Simulation summary

| Compound | Symmetry | Method | Calculated VBM–CBM gap [eV] |
|---|---|---|---|
| In2 O7 P2 | P21/c | HSE06 | 4.8 |